Computed values

Sn3Sr (R-3m) | DFT (r2SCAN) | mean Bader charge (Sr): 1.35 e | mean Bader charge (Sn): -0.45 e
GaCrTe3 (P21/m) | r2SCAN+rVV10 | mean Bader charge (Ga): 0.69 e | mean Bader charge (Cr): 1.03 e | mean Bader charge (Te): -0.57 e
Hg(CF3SO3)2·2H2O (P-1) | r2SCAN+rVV10 | mean Bader charge (Hg): 1.27 e | mean Bader charge (H): 0.66 e | mean Bader charge (C): 1.88 e | mean Bader charge (S): 3.45 e | mean Bader charge (O): -1.32 e | mean Bader charge (F): -0.66 e
MnZn3S4 (P-43m) | DFT (r2SCAN) | mean Bader charge (Zn): 0.97 e | mean Bader charge (Mn): 1.23 e | mean Bader charge (S): -1.03 e
Zn2Ni3Fe (P4/mmm) | DFT (r2SCAN) | mean Bader charge (Fe): 0.40 e | mean Bader charge (Ni): -0.27 e | mean Bader charge (Zn): 0.21 e
Sr2GeAs2 (P21/c) | r2SCAN+rVV10 | mean Bader charge (Sr): 1.42 e | mean Bader charge (Ge): -0.10 e | mean Bader charge (As): -1.37 e
GdNi9In2 (P4/mbm) | DFT (r2SCAN) | mean Bader charge (Gd): 1.59 e | mean Bader charge (Ni): -0.27 e | mean Bader charge (In): 0.40 e
VNi12Sn3 (P4/mmm) | DFT (r2SCAN) | mean Bader charge (V): 1.16 e | mean Bader charge (Ni): -0.24 e | mean Bader charge (Sn): 0.56 e